When ScB3N4 (Imm2, orthorhombic) is calculated with PBE+D3(BJ), the unit cell volume (Z = 2) is 165.9 Å³.

We ran r²SCAN+rVV10+SOC on YCuGa5 (P4/mmm, tetragonal) and found that its unit cell volume is 123.4 Å³ and its number of atoms in the cell is 7.

We ran optB86b-vdW on In2GaPSb2 (P3m1, trigonal) and found that its unit cell volume is 181.0 Å³, its number of formula units Z is 1 and its volume per atom is 30.17 Å³.

We ran HSE12s on CaLi2 (Fd-3m, cubic) and found that its unit cell volume (Z = 8) is 693.6 Å³.

We ran r²SCAN on Ba2GaFeO4F2 (I4/mmm, tetragonal) and found that its unit cell volume is 262.0 Å³, its number of formula units Z is 2 and its volume per atom is 13.10 Å³.

We ran DFT-LDA on TeMoO6 (P4/mbm, tetragonal) and found that its unit cell volume (Z = 2) is 201.8 Å³ and its volume per atom is 12.61 Å³.

We ran r²SCAN on yttrium tungstate (P2_1/c, monoclinic) and found that its unit cell volume is 1140 Å³ and its number of atoms in the cell is 68.

We ran r²SCAN on NaCuAl4As2 (R-3m) and found that its unit cell volume (hexagonal axes) is 462.5 Å³ and its number of atoms in the cell is 24.

When NbCo3NiAg (R3m, rhombohedral) is calculated with DFT-LDA, the unit cell volume (hexagonal axes) is 212.8 Å³ and the number of formula units Z is 3.

When HfPb2GeO8 (Imm2, orthorhombic) is calculated with BEEF-vdW, the unit cell volume (24 atoms) is 311.9 Å³.

We ran PET-MAD-S 1.6 (machine-learned potential) on potassium chloride and found that its unit cell volume is 248.6 Å³ and its number of formula units Z is 4.

When W2Al5N7 (P-6m2, hexagonal) is calculated with GGA-PBEsol, the unit cell volume is 130.0 Å³ and the number of atoms in the cell is 14.

We ran GGA-PBEsol on Au2CuSbSe4 (I-42m) and found that its unit cell volume (16 atoms) is 398.3 Å³.

We ran MS2 on CdHgSe2 (P-4m2, tetragonal) and found that its unit cell volume (4 atoms) is 116.0 Å³.

When Cd2Sn2AsSb3 (C2) is calculated with HSE, the unit cell volume is 527.9 Å³ and the number of atoms in the cell is 16.

We ran r²SCAN+D3(BJ) on TaMo3S5Te3 (Pm, monoclinic) and found that its unit cell volume (12 atoms) is 250.8 Å³.

When ScPd6PbGe (P-6) is calculated with HSE, the unit cell volume is 148.7 Å³ and the number of atoms in the cell is 9.

We ran GGA-PBEsol on GeSc2Te4 (F222, orthorhombic) and found that its unit cell volume is 778.3 Å³ and its number of formula units Z is 4.

We ran PBE+D3 on Cu (Fm-3m) and found that its unit cell volume is 45.85 Å³ and its number of atoms in the cell is 4.

When PdGa (Pm-3m, cubic) is calculated with GGA-PBEsol, the unit cell volume is 28.75 Å³, the number of formula units Z is 1 and the volume per atom is 14.38 Å³.

We ran r²SCAN on Sr2LuIrO6 (P2_1/c, monoclinic) and found that its unit cell volume (20 atoms) is 267.8 Å³.

When TaNbTe8 (P422, tetragonal) is calculated with optB86b-vdW, the unit cell volume is 293.7 Å³ and the number of formula units Z is 1.

We ran r²SCAN+rVV10 on SrZn2Sb2 (P4/nmm, tetragonal) and found that its unit cell volume (Z = 2) is 250.7 Å³ and its volume per atom is 25.07 Å³.

We ran PET-OMAD-S (machine-learned potential) on Ti2AlN (P63/mmc) and found that its unit cell volume (Z = 2) is 102.9 Å³ and its volume per atom is 12.86 Å³.

We ran r²SCAN on CrRu2Rh6 (C2/m, monoclinic) and found that its unit cell volume (18 atoms) is 241.9 Å³ and its volume per atom is 13.44 Å³.

When Sr2GeTe2F2 (P-4m2, tetragonal) is calculated with LC-ωPBE, the unit cell volume is 181.6 Å³, the number of atoms in the cell is 7 and the volume per atom is 25.94 Å³.

When MgLa2SiO6 (R-3, rhombohedral) is calculated with r²SCAN, the unit cell volume (hexagonal axes, 30 atoms) is 331.8 Å³ and the volume per atom is 11.06 Å³.

We ran DFT-LDA on Ta3Te2 (I4/mmm, tetragonal) and found that its unit cell volume is 213.9 Å³, its number of formula units Z is 2 and its volume per atom is 21.39 Å³.

When Ba3Hf2ZrO9 (P-3m1, trigonal) is calculated with GGA-PBEsol, the unit cell volume (15 atoms) is 217.9 Å³ and the volume per atom is 14.52 Å³.

When Ba2CuFeS4 (P-1, triclinic) is calculated with r²SCAN, the unit cell volume (Z = 2) is 403.0 Å³.

When Hg2Cd (P6222) is calculated with r²SCAN, the unit cell volume is 213.6 Å³ and the number of atoms in the cell is 9.

We ran GGA-PBEsol on In3Sb2Te (P6_3/mmc, hexagonal) and found that its unit cell volume is 337.4 Å³, its number of formula units Z is 2 and its volume per atom is 28.11 Å³.